Computed values

## Sc3PdAu2In3 (space group P-62m)
DFT (r2SCAN) results
maximum phonon frequency: 244 cm-1
average phonon frequency ⟨ω⟩: 133 cm-1
Debye temperature from the mean phonon frequency: 256 K
widest phononic band gap: 0 cm-1
vibrational zero-point energy: 24.8 meV atom⁻¹
specific isochoric heat capacity c<sub>v</sub> at T = 298 K: 0.220 J/(g K)

## YPt<sub>4</sub>In<sub>4</sub> (space group P6<sub>3</sub>/mmc)
DFT (r2SCAN) results
maximum phonon frequency: 189 cm-1
average phonon frequency ⟨ω⟩: 113 cm-1
Debye temperature from the mean phonon frequency: 217 K
widest phononic band gap: 0 cm-1
vibrational zero-point energy: 21.0 meV atom⁻¹
specific isochoric heat capacity c<sub>v</sub> at T = 298 K: 0.164 J/(g K)

## Ca<sub>6</sub>RuO<sub>8</sub> (space group Fm-3m)
DFT (r2SCAN) results
maximum phonon frequency: 586 cm-1
frequency of the highest longitudinal optical (LO) mode at the Γ point: 585 cm-1
average phonon frequency ⟨ω⟩: 316 cm-1
Debye temperature from the mean phonon frequency: 606 K
widest phononic band gap: 0 cm-1
vibrational zero-point energy: 58.8 meV atom⁻¹

## AlSiTe<sub>3</sub> (space group P-31m)
r2SCAN+rVV10 results
maximum phonon frequency: 510 cm-1
average phonon frequency ⟨ω⟩: 173 cm-1
Debye temperature from the mean phonon frequency: 332 K
widest phononic band gap: 122 cm-1
vibrational zero-point energy: 32.2 meV atom⁻¹
specific isochoric heat capacity c<sub>v</sub> at T = 298 K: 0.263 J/(g K)

## TlHoS<sub>2</sub> (space group R-3m)
r2SCAN+rVV10 results
maximum phonon frequency: 293 cm-1
frequency of the highest longitudinal optical (LO) mode at the Γ point: 293 cm-1
average phonon frequency ⟨ω⟩: 147 cm-1
Debye temperature from the mean phonon frequency: 282 K
widest phononic band gap: 38 cm-1
vibrational zero-point energy: 27.4 meV atom⁻¹

## Mg2Ta2O7 (space group P-1)
DFT (r2SCAN) results
maximum phonon frequency: 949 cm-1
frequency of the highest longitudinal optical (LO) mode at the Γ point: 948 cm-1
average phonon frequency ⟨ω⟩: 386 cm-1
Debye temperature from the mean phonon frequency: 740 K
widest phononic band gap: 15 cm-1
vibrational zero-point energy: 71.8 meV atom⁻¹

## SrRhSbO<sub>6</sub> (space group P312)
DFT (r2SCAN) results
remark: has imaginary modes; may be too low, without LO-TO splitting
maximum phonon frequency: 680 cm-1

## vanadium hemicarbide (V<sub>2</sub>C) (space group Pbcn)
DFT (r2SCAN) results
maximum phonon frequency: 742 cm-1
average phonon frequency ⟨ω⟩: 395 cm-1
Debye temperature from the mean phonon frequency: 757 K
widest phononic band gap: 213 cm-1
vibrational zero-point energy: 73.4 meV atom⁻¹
specific isochoric heat capacity c<sub>v</sub> at T = 298 K: 0.481 J/(g K)
experimental value: VC0.5 (alloy, orthorhombic, Pbcn): Debye temperature = 490 K (calorimetric)

## stannite copper cadmium tin selenide
DFT (r2SCAN) results
remark: may be too low, without LO-TO splitting
maximum phonon frequency: 237 cm-1

## Ti<sub>5</sub>CuSb<sub>3</sub> (space group P6<sub>3</sub>/mcm)
DFT (r2SCAN) results
maximum phonon frequency: 306 cm-1
average phonon frequency ⟨ω⟩: 183 cm-1
Debye temperature from the mean phonon frequency: 351 K
widest phononic band gap: 14 cm-1
vibrational zero-point energy: 34.0 meV atom⁻¹
specific isochoric heat capacity c<sub>v</sub> at T = 298 K: 0.313 J/(g K)

## LaBiO<sub>2</sub>Te (space group I4mm)
DFT (r2SCAN) results
maximum phonon frequency: 506 cm-1
frequency of the highest longitudinal optical (LO) mode at the Γ point: 495 cm-1
average phonon frequency ⟨ω⟩: 198 cm-1
Debye temperature from the mean phonon frequency: 380 K
widest phononic band gap: 53 cm-1
vibrational zero-point energy: 36.9 meV atom⁻¹

## rubidium calcium tribromide (RbCaBr<sub>3</sub>) (space group Pnma)
r2SCAN+rVV10 results
maximum phonon frequency: 249 cm-1
frequency of the highest longitudinal optical (LO) mode at the Γ point: 249 cm-1
average phonon frequency ⟨ω⟩: 100 cm-1
Debye temperature from the mean phonon frequency: 193 K
widest phononic band gap: 33 cm-1
vibrational zero-point energy: 18.7 meV atom⁻¹